Task: estimate the r²SCAN and r²SCAN+rVV10 result for N2 O3 [P212121].
Answer: clamped-ion dielectric permittivity ε(∞) 3.00, ionic contribution to the dielectric constant 2.27, optical refractive index 1.73, birefringence 0.135, sub-gap reflectivity R 0.072 and high-frequency polarizability α∞ 6.30 Å³ per formula unit

Q: What does PET-MAD-S 1.6+D3(BJ) (machine-learned potential) give for Cd3 Mg2 S2 Te3 [Imm2]?
A: The polycrystalline shear modulus in the Voigt-Reuss-Hill approximation is 14.56 GPa, the polycrystalline Young's modulus (Hill) is 39.47 GPa, the polycrystalline Poisson's ratio ν (Hill average) is 0.356, the polycrystalline longitudinal sound velocity is 3.725 km s⁻¹, the speed of sound (shear waves, polycrystal) is 1.763 km s⁻¹ and the elastic-constant Debye temperature TD is 191.1 K.

Task: estimate the HSE06 result for intermetallic LuPt2Al [Fm-3m].
Answer: minimum optical phonon frequency ω_min at the Γ point (imaginary modes negative) 59.09 cm-1

Q: What does r²SCAN+U give for Ge1 Mn1 O5 Y1 [P-1] (temperature: 600 K)?
A: The κL is 2.2 W m⁻¹ K⁻¹, the kL (no isotope scattering) is 2.2 W m⁻¹ K⁻¹, the lattice thermal conductivity at a crystallite size of 100 nm is 2.0 W m⁻¹ K⁻¹, the phononic thermal diffusivity is 0.67 mm²/s, the CV/V is 3.22 MJ/(m³ K) and the heat-capacity-weighted mean anharmonic linewidth relative to frequency (%) is 4.9.

Q: What does r²SCAN with HSE06 band edges give for Li on Zn's site in KZn2(BO3)Cl2 [R32] (in the growth that favours it most) (remark: further charges may be stable)?
A: The defect formation energy at mid-gap is 0.48 eV.

Task: estimate the r2SCAN result for the yttrium palladium platinum boride Y2Pd4Pt2B [I4/mmm].
Answer: EFG tensor eigenvalue Vzz for B -0.99 ×10²¹ V/m², boron electric field gradient (EFG) asymmetry parameter 0.00, magnitude of the B quadrupole coupling constant 0.967 MHz and highest-frequency B NQR line 0.484 MHz

Task: estimate the r2SCAN result for Sr2NiN2 [I4/mmm] (at 300 K).
Answer: third-order force as a percentage of the second-order force for classical thermal displacements 19, percentage contribution of four-phonon processes to the scattering of heat-carrying phonons 9 and percentage of lattice thermal conductivity from wave-like tunnelling 2

Q: What does r2SCAN give for Ta2MoC3 [P63/mmc]?
A: The ρ_calc is 12.64 g/cc, the energy relative to competing phases is 68 meV atom⁻¹, the cohesive energy of the solid is 7.84 eV per atom and the density of states at the Fermi energy is 0.27 per eV per atom.

Q: What does HSE06 with r²SCAN's spin-orbit shift give for a bilayer with LaOBr on top of SnS2?
A: The calculated band gap Eg of SnS2 is 2.46 eV and the calculated band gap Eg of LaOBr is 5.54 eV.

Q: What does HSE06 give for Zn4MnSe5 [I-4]?
A: The calculated smallest direct band-gap energy Eg,dir is 2.61 eV.

Task: estimate the r2SCAN result for the yttrium scandium tin nitride Y2Sc2Sn2N [I4/mmm].
Answer: magnetisation μ0M 0.072 T and spin polarisation at the Fermi level 81 %

Task: estimate the HSE06 result for the gadolinium scandium oxide GdScO3 [Pnma].
Answer: calculated smallest direct band-gap energy Eg,dir 6.22 eV, calculated band gap including spin-orbit coupling 6.19 eV, ρ_calc 6.65 g/cc and energy relative to competing phases 8 meV atom⁻¹
When it is measured, the density is 6.638 g/cm³ (perovskite, from unit-cell volume).

Q: What does r2SCAN give for ScNiCuSi2 [I-4m2]?
A: The EFG tensor eigenvalue Vzz for Sc is 0.78 ×10²¹ V/m², the scandium electric field gradient (EFG) asymmetry parameter is 0.00, the magnitude of the Sc quadrupole coupling constant is 4.13 MHz, the highest-frequency Sc NQR line is 0.885 MHz, the EFG tensor eigenvalue Vzz for Ni is 0.16 ×10²¹ V/m² and the nickel electric field gradient (EFG) asymmetry parameter is 0.00.

Q: What does r2SCAN give for F1 N1 Sr2 [R3m]?
A: The average net Bader charge per Sr atom is 1.44 e, the average net Bader charge per N atom is -1.97 e and the average net Bader charge per F atom is -0.91 e.

Task: estimate the r2SCAN result for intermetallic Zr3Ni2RuGa3 [P-62m].
Answer: compression modulus 158 GPa

Q: What does r²SCAN + spin-orbit coupling give for NaAuSe2 [P21/c] (remark: The undoped crystal's own electrons and holes change the coefficient by 10 μV/K or more up to 10¹⁹ per cm³ at 900 K, and the second set's often at heavier doping and lower temperature too. Those values hang on the gap, and on giving electrons and holes the same relaxation time. r2SCAN usually makes a gap too narrow. HSE06 gives these bands a gap of 1.56 eV)?
A: The undoped thermopower at 600 K with ∇T along the direction of best electrical conduction is -599 uV/K, the undoped thermopower at 900 K with ∇T along the direction of best electrical conduction is -413 uV/K, the zero-doping Seebeck coefficient at 600 K in the second most conductive principal direction is -196 uV/K, the zero-doping Seebeck coefficient at 900 K in the second most conductive principal direction is -215 uV/K, the intrinsic Seebeck coefficient along the least conductive principal axis at 600 K is -308 uV/K and the intrinsic Seebeck coefficient along the least conductive principal axis at 900 K is -210 uV/K.

Task: estimate the r²SCAN+U result for Ge1 Mn1 O6 Rh1 [P42nm].
Answer: bulk-to-shear modulus ratio 2.20, compressional wave velocity 8.07 km s⁻¹, shear-wave speed cs 4.29 km s⁻¹, mean sound speed 4.80 km s⁻¹, θD 670 K and glass limit of κ_lat 2.0 W m⁻¹ K⁻¹

Task: estimate the r2SCAN result for intermetallic Ca3Au4Zn4 [Immm].
Answer: average net Bader charge per Ca atom 1.45 e, average net Bader charge per Au atom -1.20 e and average net Bader charge per Zn atom 0.12 e

Task: estimate the PBEsol result for Cd4 S2 Se1 Te1 [Pmm2].
Answer: energy difference ΔE with respect to the P-4m2 ordered configuration -3.115 meV atom⁻¹

Q: What does r2SCAN give for the tungsten aluminum oxide WAlO4 [Cmmm] (+0.75% strain applied along the [010] axis)?
A: The mean density of states in a window of roughly ±0.2 eV centred on EF is 0.162 states/eV per atom, the strain-induced change in total energy is 0.664 meV atom⁻¹ and the uniaxial stress (tension positive) is 2.822 GPa.

Task: estimate the r2SCAN result for the scandium indium nitride Sc2InN [P63/mmc].
Answer: elastic constant C11 219 GPa, elastic constant C12 62.4 GPa, elastic constant C13 49.0 GPa, elastic constant C33 218 GPa and elastic constant C44 67.5 GPa

Task: estimate the r2SCAN result for the strontium tungsten oxide SrW2O7 [P21/c].
Answer: formation energy per atom -2.6 eV per atom

Task: estimate the r2SCAN result for As1 Cd1 P1 [I212121].
Answer: V/N 24 Å3/atom

Task: estimate the r²SCAN+rVV10 result for the cesium sodium cobalt oxide Cs2Na4Co2O5 [P42/mnm].
Answer: ρ_calc 4.33 g/cc, energy relative to competing phases -6 meV atom⁻¹ and cohesive energy of the solid 3.74 eV per atom